Computed values

PBE predicts that Cu2MgMn3O8 (R-3m) has a total spin moment of 9.00 μB/formula unit.
r2SCANh predicts that tetragonal As2 Be1 Ge1 (I-42d, #122) has a net moment per formula unit of 0.00 μB.
HSE12s gives paramontroseite VO2 (Pnma) a magnetic moment per formula unit of 1.00 μB.
r2SCAN+U predicts that cubic Ni2 O4 Ti1 (Fd-3m, #227) has a net moment of 4.00 μB/formula unit.
r2SCAN gives rhombohedral Ce3 Rh2 (R-3, #148) a total magnetization of 0.00 μB per formula unit.
r2SCAN gives cubic Ga1 Li1 (Fd-3m, #227) a net magnetic moment of 0.00 μB/formula unit.
HSE06 predicts that tetragonal Hg1 Mg1 P4 Si2 (I-4, #82) has a net magnetic moment of 0.00 μB per formula unit.
PBE gives monoclinic Lu4 O11 Ta2 (C2, #5) a net moment of 0.00 μB/formula unit.
r2SCAN+U predicts that monoclinic Fe1 Ga4 Mg1 O8 (Cm, #8) has a total spin moment of 0.00 μB/formula unit.
r2SCAN+rVV10 gives trigonal As4 Mg9 Te6 Zn3 (P3m1, #156) a magnetic moment per formula unit of 0.00 μB.
r2SCAN+rVV10 gives tetragonal In6 K1 Se12 Tl5 (P4/nbm, #125) a net moment per formula unit of 0.00 μB.
r2SCAN gives CsMo2F7 (P4/mmm) a total spin moment per formula unit of 0.00 μB.